DFT results

Within PBEsol+DMFT at 600 K, paramagnetic, Cu3MgAl2O6 (space group C2/m) (double counting: following, bands: pbesol, kelvin: 600) is found to have a paramagnet's gap by DMFT of 0.0 eV, a mass enhancement by DMFT of 1.81, an electronic heat capacity coefficient γ by DMFT, per formula unit of 11.9 mJ/(mol K²), a paramagnet's largest lasting local moment along one axis by DMFT of 0.24 μB and a largest instantaneous local moment along one axis by DMFT of 0.72 μB.